Compound, Space group, Case, Method, Remark, Result, experimental value
ordered Sr₀.₅Ca₀.₅Ge₂, Immm, -, r2SCAN meta-GGA, -, modulus of rigidity 24.4 GPa; Young's modulus E 62.7 GPa; Poisson ratio 0.28; mass density 4.71 g cm⁻³; bulk modulus 47.1 GPa; universal anisotropy index (5G_V/GR + KV/KR − 6) 0.93, -
ScF₃, Pm3̄m, "Ti-for-Sc substitution, growth conditions giving the lowest defect formation energy", r2SCAN with HSE06 band edges, -, E_form (EF at midgap) -1.06 eV, -
CrWB8, P2/m, 1 + 1 superlattice, DFT (PBEsol), -, N(E) within ~0.4 eV of EF 0.126 states/eV per atom, -
BiMn2PtO8, Cmmm, -, r2SCAN+U, -, imaginary part of the interband dielectric function at 3 eV 6.2; imaginary part of the interband dielectric function at 5 eV 7.0, -
Ni₂ScIn₂SnO₈, C2/m, -, r2SCAN meta-GGA, -, modulus of rigidity 42 GPa; Young's modulus E 115 GPa, -
CaAgSeF, P4/nmm, p-type transport, r2SCAN + spin-orbit coupling, -, "S (900 K, doping 1e+18 cm⁻³) 752 μV/K; S (900 K, doping 1e+19 cm⁻³) 554 μV/K; S (900 K, doping 1e+20 cm⁻³) 357 μV/K; S (900 K, doping 1e+21 cm⁻³) 169 μV/K", -
InGa₂Sb₃, I4̄m2, -, optB88-vdW, -, calculated VBM–CBM gap 0.00 eV, -
hcp Zn, -, -, HSE06 hybrid DFT, -, c33 61.4 GPa; c44 39.2 GPa; c66 76.3 GPa, "C33 = 61.8 GPa (hcp (Mg type), single crystal), C44 = 38.3 GPa (hcp), C66 = 67 GPa (hcp, single crystal)"
Hf₂ZrNiPd₃As₄, Pm, -, r2SCAN meta-GGA, -, Vzz at the Zr nucleus -4.24 ×10²¹ V/m²; EFG asymmetry parameter η at the Zr site 0.37; Zr NQCC (absolute value) 18.0 MHz; position of the highest-frequency peak in the zirconium NQR spectrum 5.27 MHz; Vzz at the Ni nucleus -2.12 ×10²¹ V/m²; EFG asymmetry parameter η at the Ni site 0.46, -
CuSiAsS, R3m, -, r2SCAN meta-GGA, -, lowest zone-centre optic mode frequency (negative when imaginary) 77.30 cm-1; phonon thermal conductivity perpendicular to the c-axis at room temperature 16.21 W/m-K, -
LiDyS₂, R3̄m, -, r2SCAN meta-GGA, 4f levels left out, linear pressure coefficient of Eg -81.0 meV/GPa; calculated bandgap volume deformation potential αV 4.10 eV; calculated dE_g^dir/d ln V 2.51 eV; bulk modulus 50.6 GPa, -
ScPd₅Te, P4/mmm, "I-for-Te substitution, 1 out of 4", DFT-LDA, -, N(E) within ~0.4 eV of EF 0.425 states/eV per atom, -